Formula & Space group & Theory & Formation energy relative to the convex hull [meV per atom] & Cohesion energy [eV per atom] & Density of states at the Fermi energy [per eV per atom] & Bare Sommerfeld coefficient [mJ/(mol K²)] & D_calc [g/cm3] & ΔEf with SOC [eV per atom] \\
\hline
InHg2Au2PdLa3 & Amm2 & DFT (r2SCAN) & 0.0 & 3.71 & 0.67 & 14.22 & 10.65 & -0.847 \\